First-principles data

Formula; Symmetry; Functional; Unit cell volume [Å³]; Number of formula units Z
Zr3TaW8; No. 156; EAM (force field); 219.9; 1